First-principles data

HISS run on B4P2AsSb (P-4m2) finished: unit cell volume = 106.7 Å³, number of atoms in the cell = 8
r²SCAN run on BaCaTi2O6 (R3m) finished: conventional cell volume (hexagonal axes) = 369.9 Å³, number of formula units Z = 3, volume per atom = 12.33 Å³
GGA-PBE run on Ti2NiRuBe4 (P4/mmm) finished: unit cell volume (Z = 1) = 87.92 Å³
AM05 run on ScAg₂ intermetallic (I4/mmm, tetragonal) finished: unit cell volume = 108.2 Å³, number of atoms in the cell = 6, volume per atom = 18.04 Å³
r²SCAN run on La2Pd2O7 (Fd-3m) finished: volume of the unit cell = 1161 Å³, number of atoms in the cell = 88
PET-OMAD-S (machine-learned potential) run on C15 ZrV₂ (Fd3̄m, cubic) finished: cell volume (24 atoms) = 381.6 Å³
EAM (force field) run on Cu₂Pt₃ intermetallic (P3̄m1, trigonal) finished: unit cell volume = 69.39 Å³, number of atoms in the cell = 5
GGA-PBEsol run on AlZnSbO (P4/nmm, tetragonal) finished: unit cell volume = 129.5 Å³, number of formula units Z = 2, volume per atom = 16.19 Å³
r2SCAN+rVV10 run on KB3O5 (P212121) finished: cell volume = 404.3 Å³, number of atoms in the cell = 36
GGA-PBEsol run on WGe₂ (tungsten digermanide) (I4/mmm, tetragonal) finished: volume of the unit cell (Z = 2) = 89.59 Å³, volume per atom = 14.93 Å³
r²SCAN run on CdHgZn₂Se₄ (cadmium mercury zinc selenide) (Amm2, orthorhombic) finished: unit cell volume = 412.4 Å³, number of atoms in the cell = 16
r²SCAN run on YNiAl3 (Pnma) finished: volume of the unit cell (Z = 4) = 347.0 Å³
LDA+U run on RbKNaCuF₆ (F4̄3m, cubic) finished: unit-cell volume = 524.8 Å³, number of atoms in the cell = 40, volume per atom = 13.12 Å³
WC run on Zn₂HfSnO₆ (zinc hafnium tin oxide) (R3, rhombohedral) finished: volume of the unit cell (hexagonal axes) = 342.9 Å³, number of atoms in the cell = 30
HSE run on Si5C2N4 (P31m) finished: cell volume = 117.3 Å³, number of atoms in the cell = 11, volume per atom = 10.66 Å³
LDA run on B2 TiRh finished: conventional cell volume = 28.35 Å³, number of formula units Z = 1